crystal  space group  method  result
ordered InP0.75As0.25  R3m  PBEsol  cell volume (hexagonal axes) 626.0 Å³; number of atoms in the cell 24
Ge6 La4 Mg7  C2/m  PBEsol  volume of the unit cell 789.1 Å³; number of formula units Z 2
Ba1 Mn2 O9 P2  C2  r²SCAN+U  cell volume V (Z = 2) 373.2 Å³
Bi5 O9 Sr1  P1  r²SCAN+rVV10  conventional cell volume 254.5 Å³; number of atoms in the cell 15
Ba1 Nb5 O15 Sr4  P4/mmm  r²SCAN  cell volume 332.0 Å³; number of atoms in the cell 25; volume per atom 13.28 Å³
rhombohedral yttrium oxyfluoride  R-3m  r²SCAN  unit-cell volume (hexagonal axes, Z = 6) 236.0 Å³
Cu3BiSe4  I-42m  HSE06  unit-cell volume (Z = 2) 377.1 Å³
Sb4SeS2  R-3m  r²SCAN+rVV10  unit cell volume (hexagonal axes, 21 atoms) 567.4 Å³